{"formula": "Cu2 Ge4 Hf1 Ta1", "sg": "P4mm", "xc": "r2SCAN", "elastic stiffness C11 [GPa]": 249, "elastic stiffness C12 [GPa]": 104, "elastic stiffness C13 [GPa]": 101, "elastic stiffness C33 [GPa]": 209, "elastic stiffness C44 [GPa]": 102, "elastic stiffness C66 [GPa]": 116}
{"formula": "Sr3ZnIn3", "sg": "C2/m", "xc": "r2SCAN", "elastic stiffness C11 [GPa]": 51.1, "elastic stiffness C12 [GPa]": 27.7, "elastic stiffness C13 [GPa]": 19.4, "elastic stiffness C22 [GPa]": 43.9, "elastic stiffness C23 [GPa]": 26.9, "elastic stiffness C33 [GPa]": 58.4}
{"formula": "Cr2 Na2 S6 Ti1", "sg": "C2/m", "xc": "r2SCAN", "elastic stiffness C46 [GPa]": 8.8}
{"formula": "Pd1 Si2", "sg": "Fm-3m", "xc": "r2SCAN", "remark": "elastically unstable", "elastic stiffness C11 [GPa]": 134, "elastic stiffness C12 [GPa]": 141, "elastic stiffness C44 [GPa]": 30.5}
{"formula": "barium thiocyanate", "sg": "C2/c", "xc": "r2SCAN", "elastic stiffness C44 [GPa]": 11.0, "elastic stiffness C55 [GPa]": 7.6, "elastic stiffness C66 [GPa]": 16.2, "elastic stiffness C15 [GPa]": 7.0, "elastic stiffness C25 [GPa]": 4.4, "elastic stiffness C35 [GPa]": 6.2}
{"formula": "Ba1 O6 Pd1 Sb1", "sg": "P312", "xc": "r2SCAN", "elastic stiffness C11 [GPa]": 170, "elastic stiffness C12 [GPa]": 112, "elastic stiffness C13 [GPa]": 56.3, "elastic stiffness C33 [GPa]": 108, "elastic stiffness C44 [GPa]": 29.6, "elastic stiffness C15 [GPa]": -22.7}
{"formula": "Ta10 W1", "sg": "C2/m", "xc": "r2SCAN", "elastic stiffness C11 [GPa]": 310, "elastic stiffness C12 [GPa]": 163, "elastic stiffness C13 [GPa]": 160, "elastic stiffness C22 [GPa]": 309, "elastic stiffness C23 [GPa]": 160, "elastic stiffness C33 [GPa]": 311}
{"formula": "Sr2Ag2Al3", "sg": "C2/m", "xc": "r2SCAN", "elastic stiffness C44 [GPa]": 43.6, "elastic stiffness C55 [GPa]": 25.2, "elastic stiffness C66 [GPa]": 22.1, "elastic stiffness C15 [GPa]": -5.5, "elastic stiffness C25 [GPa]": 1.8, "elastic stiffness C35 [GPa]": 16.0}
{"formula": "ordered Hf0.5Ti0.5Pd3", "sg": "P4/mmm", "xc": "r2SCAN", "elastic stiffness C11 [GPa]": 289, "elastic stiffness C12 [GPa]": 151, "elastic stiffness C13 [GPa]": 149, "elastic stiffness C33 [GPa]": 286, "elastic stiffness C44 [GPa]": 113, "elastic stiffness C66 [GPa]": 114}
{"formula": "C20H12FeN8Pd", "sg": "P-1", "xc": "r²SCAN+rVV10", "elastic stiffness C45 [GPa]": -1.1, "elastic stiffness C46 [GPa]": 3.1, "elastic stiffness C56 [GPa]": -1.6}
{"formula": "Ag2 Ge3 Te4", "sg": "C2/m", "xc": "r²SCAN+rVV10", "elastic stiffness C11 [GPa]": 67.2, "elastic stiffness C12 [GPa]": 39.0, "elastic stiffness C13 [GPa]": 24.0, "elastic stiffness C22 [GPa]": 87.2, "elastic stiffness C23 [GPa]": 21.0, "elastic stiffness C33 [GPa]": 42.7}
{"formula": "Pd8AgGa2", "sg": "C2/m", "xc": "r2SCAN", "elastic stiffness C44 [GPa]": 56.1, "elastic stiffness C55 [GPa]": 26.7, "elastic stiffness C66 [GPa]": 69.6, "elastic stiffness C15 [GPa]": -13.3, "elastic stiffness C25 [GPa]": 11.2, "elastic stiffness C35 [GPa]": 10.6}